{"compound": "rhombohedral Sn2Cd3SSe4", "space_group": "R3m", "method": "PBEsol", "calculated band gap [eV]": 0.23}